Computed values

We ran HISS on orthorhombic In2Al2NP3 (Amm2, #38) (-3% biaxial strain in the (001) plane) and found that its calculated minimum vertical band gap is 0.297 eV, its energy difference ΔE with respect to the unstrained lattice is 16.23 meV per atom and its average in-plane normal stress (+ tensile, − compressive) is -4.488 GPa.
When monoclinic SrSb2F10 (Cc, #9) is calculated with r2SCAN+rVV10, the hull distance is 9 meV per atom, the crystal binding energy relative to isolated atoms is 4.21 eV/atom, the density is 4.57 g/cm^3 and the energy of formation including the spin-orbit interaction is -2.940 eV/atom.
We ran r2SCAN meta-GGA on triclinic Sr2FeN2 (P-1, #2) and found that its magnetic moment is 0.08 μB per atom.
When trigonal RbIrS2 (P-3m1, #164) is calculated with r2SCAN meta-GGA, the lowest optical phonon frequency at Γ (imaginary shown as negative) is 71.37 cm^-1, the average ε_∞ is 7.675 and the long-wavelength refractive index n_∞ averaged over polarisation directions is 2.770.
We ran r2SCAN+rVV10 on C12H12O2 (P21/c) and found that its V/N is 8.4 Å³/atom.
When LaRuPd2Al4 (R-3m) is calculated with r2SCAN meta-GGA, the reflectance at 450 nm is 42 %, the reflectance at 550 nm is 51 %, the reflectance at 633 nm is 48 % and the reflectance at 650 nm is 48 %.
When trigonal GaB2N2P (P3m1, #156) (on the lattice of AlB2N2P) is calculated with r2SCAN+D3(BJ), the average nearest-neighbor distance is 1.787 Å and the average distance from the Ga site to its first coordination shell is 2.095 Å.
We ran HSE06 hybrid DFT on a Zr vacancy neighboring interstitial H (V_{Zr}–H_{i}) in hafnium zirconate (Pc, #7) (an ordered alloy) (remark: v_Zr–H_i(-5) may not be converged) and found that its (3−/5−) defect level above the top of the valence band is 5.08 eV and its (3−/5−) defect level below the bottom of the conduction band is 0.50 eV.
When Mn incorporated on the Sb sublattice (Mn_{Sb}) in monoclinic Sr2YSbO6 (P2_1/c, #14) is calculated with r2SCAN with HSE06 band edges, the zero-phonon energy for hole capture at a centre of charge -2 is 4.27 eV, the lattice relaxation energy for hole capture by the -2 charge state is 1.25 eV, the mean phonon energy of the q → q + 1 hole-capture transition with q = -2 is 65 meV, the S (Huang–Rhys, lower bound) for h⁺ capture at q = -2 is 19.1, the ΔE_b (classical, nonradiative hole capture, q = -2) is 1.82 eV and the emission maximum assuming radiative hole capture by a center of charge -2 is 3.02 eV.
When the 119Sn Mössbauer spectrum of orthorhombic Sr3Sn4 (Immm, #71) is calculated with r2SCAN meta-GGA, the site-averaged isomer shift δ_IS (CaSnO3 or SnO2 reference) is 2.09 mm/s.
We ran WC on zinc aluminate spinel (-2.25% uniaxial strain along [110]) and found that its energy difference ΔE with respect to the unstrained lattice is 4.170 meV per atom and its tension-positive uniaxial stress is -6.132 GPa.
We ran r2SCAN+rVV10 shifted to the HSE06 gap on rhombohedral FeSc7Br12 (R-3, #148) and found that its n(E ⊥ c) at 589 nm is 2.93 and its refractive index n in the crystallographic c direction at λ = 589 nm is 2.90.
We ran r2SCAN meta-GGA on the (10-12) surface of ScSe (P63/mmc) and found that its work function φ is 2.93 eV.
When the (101) surface of Ba3Hf2S7 (I4/mmm) (ending in half a plane of Ba over S) is calculated with r2SCAN+rVV10, the surface energy γ is 0.67 J/m².
We ran r2SCAN+rVV10 on monoclinic Na2SeS4 (P2_1/c, #14) and found that its magnetic moment is 0.00 μB per atom.
We ran Boltzmann equation in r2SCAN on tetragonal Ba3Nb2O7 (I4/mmm, #139) (remark: without scattering by electrons; metallic, and in good metals electrons carry most of the heat; the lattice part leaves out scattering by electrons, so may be too high) and found that its Wiedemann–Franz estimate of the electron thermal conductivity in r2SCAN at 300 K is 36.00 W/m-K, its r2SCAN Boltzmann-transport lattice thermal conductivity anisotropy (highest/lowest direction) at 300 K is 2.02, its lattice thermal conductivity along the least conductive direction at 300 K (BTE, r2SCAN) is 3.51 W/m-K and its average κ_L (r2SCAN, 300 K) is 5.9 W/m-K.